With r2SCAN, we obtain for BaCuScSe3 in P2_1/m a lowest optical phonon at the zone centre (negative if imaginary) of 49.52 cm⁻¹, a mean lattice thermal conductivity at 300 K of 1.846 W/(m K) and a mean lattice thermal conductivity at 300 K with a single isotope of each element of 1.856 W/(m K).

Calculations on alpha-SnSe in Pnma (-1.6% uniaxial strain along [100]) with r2SCAN+rVV10 yield a lowest optical phonon at the zone centre (negative if imaginary) of 36.47 cm⁻¹.

Calculations on CaAuBi in P6_3mc with PBEsol yield a lowest optical phonon at the zone centre (negative if imaginary) of 47.86 cm⁻¹.

Calculations on In4N2PAs in Pm ([010]–[001] shear strain: +4.5%) with PET-OMAD-S (machine-learned potential) yield a lowest optical phonon at the zone centre (negative if imaginary) of 39.94 cm⁻¹.

With LDA, we obtain for MoS2 in P42/mnm a lowest optical phonon at the zone centre (negative if imaginary) of -68.82 cm⁻¹.

With PET-OMAD-S (machine-learned potential), we obtain for SrAg3Ga2 in P6/mmm a lowest optical phonon at the zone centre (negative if imaginary) of 61.42 cm⁻¹.

With PBEsol, we obtain for RaAuSeF in P4/nmm ((110) biaxial strain, ε = -1%) a lowest optical phonon at the zone centre (negative if imaginary) of -57.02 cm⁻¹.

With SevenNet-0 (machine-learned potential), we obtain for Al4ZnGa in P4/mmm a lowest optical phonon at the zone centre (negative if imaginary) of -30.90 cm⁻¹.

Calculations on ordered In0.5Al0.5Ge in P4/mmm with PET-MAD-S 1.6 (machine-learned potential) yield a lowest optical phonon at the zone centre (negative if imaginary) of 38.56 cm⁻¹.

With GAM, we obtain for MgCd2ZnTe4 in R3m a lowest optical phonon at the zone centre (negative if imaginary) of 24.10 cm⁻¹.

With PET-MAD-S 1.6 (machine-learned potential), we obtain for PdGa in Pnma a lowest optical phonon at the zone centre (negative if imaginary) of 84.29 cm⁻¹.

Calculations on AlTiZnGa in Pmmm with HSE06 yield a lowest optical phonon at the zone centre (negative if imaginary) of 157.2 cm⁻¹.

With PET-MAD-S 1.6 (machine-learned potential), we obtain for ordered Al0.75In0.25Se in Pm-3m (uniaxially strained by +0.8% along [110]) a lowest optical phonon at the zone centre (negative if imaginary) of 52.75 cm⁻¹.

Calculations on InAl4As2Sb3 in Cm (+1% uniaxial strain along [010]) with PET-OMAD-S+D3(BJ) (machine-learned potential) yield a lowest optical phonon at the zone centre (negative if imaginary) of 38.94 cm⁻¹.

Calculations on Mg4ZnSn in P4/mmm with PBEsol yield a lowest optical phonon at the zone centre (negative if imaginary) of 89.36 cm⁻¹, a resistivity from phonons at 300 K (in the basal plane) of 9.630 μΩ cm, a resistivity from phonons at 300 K (along c) of 11.18 μΩ cm, an electron-phonon coupling constant λ of 0.251 and an electrons' mean free path at 300 K of 17.55 nm.

Calculations on elpasolite Cs2NaLuBr6 in Fm-3m with PET-MAD-S 1.6+D3(BJ) (machine-learned potential) yield a lowest optical phonon at the zone centre (negative if imaginary) of -35.00 cm⁻¹.

Calculations on Sc4As3Se in Cmmm with r2SCAN yield a lowest optical phonon at the zone centre (negative if imaginary) of 109.0 cm⁻¹.

With GAM, we obtain for Al2NP in P3m1 ((11-20) biaxial strain, ε = -0.8%) a lowest optical phonon at the zone centre (negative if imaginary) of 160.1 cm⁻¹.

Calculations on monoclinic cadmium metasilicate (uniaxially strained by +2% along [010], zero transverse strain) with PBEsol yield a lowest optical phonon at the zone centre (negative if imaginary) of 30.77 cm⁻¹, a mean electronic relative permittivity of 3.423 and a long-wavelength refractive index (mean over directions) of 1.850. In the lab, unstrained CdSiO3 (orthorhombic) shows a refractive index of 1.739 (at 589 nm).

Calculations on CdSiF6 in Fm-3m (at 16 GPa) with r2SCAN yield a lowest optical phonon at the zone centre (negative if imaginary) of -156.9 cm⁻¹, a mean electronic relative permittivity of 1.936, a long-wavelength refractive index (mean over directions) of 1.391 and a birefringence (extraordinary less ordinary index) of 0.000.

Calculations on MgNi6Ga8 in R-3 with PBEsol yield a lowest optical phonon at the zone centre (negative if imaginary) of 84.98 cm⁻¹.

With r2SCAN, we obtain for LiCuO in I4/mmm a lowest optical phonon at the zone centre (negative if imaginary) of 97.63 cm⁻¹, a mean lattice thermal conductivity at 300 K of 7.797 W/(m K), a lattice thermal conductivity across the c axis at 300 K of 8.400 W/(m K), a lattice thermal conductivity along the c axis at 300 K of 6.591 W/(m K) and a mean lattice thermal conductivity at 300 K with a single isotope of each element of 7.914 W/(m K).

Calculations on PdNiTe4 in P2/m (+6.75% shear strain between [001] and [010]) with r2SCAN+D3(BJ) yield a lowest optical phonon at the zone centre (negative if imaginary) of 66.66 cm⁻¹.

Calculations on Nb2RuMo in Pmmm with LDA yield a lowest optical phonon at the zone centre (negative if imaginary) of 107.7 cm⁻¹.